Simulation summary

formula & symmetry & method & remark & result \\
\hline
NiHfO3 & R3c & DFT-r2SCAN & - & volume of the unit cell (hexagonal axes) 332.3 Å³; number of formula units Z 6; volume per atom 11.08 Å³ \\
cubic Ca$_4$SiIBr$_3$ & P$\bar{4}$3m & DFT (LDA) & - & unit-cell volume 315.8 Å³; number of atoms in the cell 9 \\
orthorhombic Ag$_6$Zn$_5$Ga & Cmmm & DFT-r2SCAN & - & unit-cell volume 375.8 Å³; number of atoms in the cell 24 \\
trigonal Ti$_3$SeTe$_5$ & P3m1 & rev-vdW-DF2 & - & cell volume 231.1 Å³; number of atoms in the cell 9 \\
trigonal Ga$_3$P$_2$As & P3m1 & DFT-r2SCAN & - & volume of the conventional unit cell 127.9 Å³; number of formula units Z 1; volume per atom 21.31 Å³ \\
orthorhombic Sc$_4$TaP$_3$N$_2$ & Imm2 & DFT-r2SCAN & - & unit cell volume 305.2 Å³; number of atoms in the cell 20; volume per atom 15.26 Å³ \\
tetragonal Au$_5$SiP & P4/mmm & HSE12 & - & unit-cell volume 123.9 Å³; number of formula units Z 1 \\
hexagonal PtTi$_4$N$_3$ & P6$_3$/mmc & DFT-r2SCAN & - & unit cell volume (Z = 2) 177.3 Å³; volume per atom 11.08 Å³ \\
orthorhombic TaMoIr$_2$ & Cmmm & DFT-r2SCAN & - & unit cell volume (Z = 2) 122.2 Å³ \\
trigonal SnVAsO$_6$ & P312 & DFT-PBEsol & not the ground state & unit cell volume (Z = 1) 95.33 Å³; volume per atom 10.59 Å³ \\
rhombohedral K$_4$ZnAsP & R3m & PBE+D3 & - & unit cell volume (hexagonal axes, 21 atoms) 736.5 Å³; volume per atom 35.07 Å³ \\
zinc-blende GaP & F-43m & DFT-r2SCAN & - & conventional cell volume 161.7 Å³; number of formula units Z 4; volume per atom 20.22 Å³ \\
cubic TiCu$_2$Ga & Fm$\bar{3}$m & DFT-r2SCAN & - & volume of the unit cell (Z = 4) 212.0 Å³; volume per atom 13.25 Å³ \\
rhombohedral ordered GaTe$_{0.5}$S$_{0.5}$ & R$\bar{3}$m & DFT (LDA) & - & conventional cell volume (hexagonal axes, 12 atoms) 248.2 Å³ \\
orthorhombic PbZrO$_3$ & Amm2 & DFT-r2SCAN & - & cell volume V 146.2 Å³; number of formula units Z 2; volume per atom 14.62 Å³ \\
monoclinic Y$_3$Sc$_2$AlN$_6$ & Cm & DFT-PBEsol & - & volume of the unit cell 295.9 Å³; number of atoms in the cell 24; volume per atom 12.33 Å³ \\